Calculated properties

Mg<sub>3</sub>Rh<sub>5</sub>Si<sub>6</sub> in Pmmn
functional: DFT (r2SCAN)
average Bader volume of Mg: 5.8 Å³
average Bader volume of Rh: 21.9 Å³
average Bader volume of Si: 13.6 Å³

CaMnCuAs<sub>2</sub> in I-4m2
functional: DFT (r2SCAN)
real part of the dielectric function at 633 nm: 5.1
imaginary part of the dielectric constant at a wavelength of 633 nm: 8.1

AgZnPS<sub>4</sub> in Pna2<sub>1</sub>
functional: hybrid DFT (HSE06)
electronic contribution to the dielectric constant: 5.41
refractive index n: 2.33
refractive index anisotropy (Δn): 0.052
reflectance R (hν < E<sub>g</sub>): 0.159
electronic polarisability: 20.8 Å³ per formula unit

Ag<sub>2</sub>SiSe<sub>3</sub> in Cc
functional: r2SCAN and r2SCAN+rVV10
remark: signs depend on the cell's orientation
clamped-ion electro-optic coefficient r<sub>11</sub>: 3.02 pm/V
clamped-ion electro-optic coefficient r<sub>21</sub>: -1.38 pm/V
clamped-ion electro-optic coefficient r<sub>62</sub>: -1.72 pm/V
clamped-ion electro-optic coefficient r<sub>23</sub>: 0.92 pm/V
clamped-ion electro-optic coefficient r<sub>42</sub>: 0.99 pm/V
clamped-ion electro-optic coefficient r<sub>31</sub>: -0.74 pm/V